Formula; Symmetry; Theory; Result
HfZrO4; Pmmn, no. 59; MACE-MPA-0 (machine-learned potential); "volume of the unit cell 138.3 Å³; number of atoms in the cell 12"
CdSiN2; I-42d, no. 122; HSE; "volume of the conventional unit cell (16 atoms) 187.4 Å³; volume per atom 11.71 Å³"
NbVReWS8; Pmm2, no. 25; DFT-LDA; "cell volume 199.8 Å³; number of formula units Z 1"
YCoNi; Imma; r²SCAN; "volume of the conventional unit cell 184.0 Å³; number of formula units Z 4; volume per atom 15.33 Å³"
TiZrMo4N6; P3m1; WC; "unit cell volume 122.3 Å³; number of atoms in the cell 12; volume per atom 10.19 Å³"
WPd2Pt; P4mm, no. 99; r²SCAN; "unit cell volume 60.48 Å³; number of atoms in the cell 4"
Pb7SnTe8; Fm-3m; r2SCAN+rVV10; "volume of the conventional unit cell (Z = 4) 2168 Å³; volume per atom 33.88 Å³"
HfSnO4; P-3m1; DFT-LDA; conventional cell volume (Z = 1) 77.37 Å³